Calculated properties

Re16CuB24 (P-3m1) was studied in r2SCAN, where its conventional cell volume (Z = 1) equals 404.3 Å³.
Mg₂PN₃ (Cc) was studied in r2SCAN, where its conventional cell volume (24 atoms) equals 261.1 Å³.
In₄Cd₄Sr₃Ba (Pm) was studied in HSE06, where its conventional cell volume equals 366.9 Å³, its number of atoms in the cell equals 12 and its volume per atom equals 30.58 Å³.
CuAg₂SiTe₄ (I4̄2m) was studied in HSE06, where its conventional cell volume equals 462.2 Å³, its number of atoms in the cell equals 16 and its volume per atom equals 28.89 Å³.
Within PBE, Nb₂TaC₃ (P3̄m1) is found to have a conventional cell volume of 67.78 Å³, a number of atoms in the cell of 6 and a volume per atom of 11.30 Å³.
AlGaAsSb (Pmm2) was studied in PW91, where its conventional cell volume equals 106.8 Å³ and its number of formula units Z equals 1.
Au₅Ni (C2/m) was studied in r2SCAN, where its conventional cell volume (Z = 2) equals 197.5 Å³.
PdLaCa (I4mm) was studied in r2SCAN, where its conventional cell volume equals 178.9 Å³, its number of formula units Z equals 2 and its volume per atom equals 29.82 Å³.
Within SG4, Ga₄LuY₃ (Cm) is found to have a conventional cell volume of 365.6 Å³, a number of formula units Z of 2 and a volume per atom of 22.85 Å³.
BeSr₂SbAs (I4₁22) was studied in r2SCAN+rVV10, where its conventional cell volume equals 1088 Å³ and its number of formula units Z equals 8.
BaNaN (P2₁3) was studied in r2SCAN, where its conventional cell volume (Z = 4) equals 261.1 Å³.
Within r2SCAN, Hf₄P₅ (I4/m) is found to have a conventional cell volume (Z = 2) of 350.8 Å³ and a volume per atom of 19.49 Å³.
Na2Cu2SeTe (P-6m2) was studied in OFR2, where its conventional cell volume equals 127.0 Å³, its number of formula units Z equals 1 and its volume per atom equals 21.17 Å³.
Within r2SCAN, Nb₂TiLa₂Ba₂O₁₂ (R3̄) is found to have a conventional cell volume (hexagonal axes, 57 atoms) of 779.8 Å³.
Si₂AsH₄ (R3̄) was studied in r2SCAN, where its conventional cell volume (hexagonal axes) equals 4319 Å³, its number of atoms in the cell equals 126 and its volume per atom equals 34.28 Å³.
rock-salt ScAs (Fm3̄m) was studied in rev-vdW-DF2, where its conventional cell volume equals 162.3 Å³ and its number of formula units Z equals 4.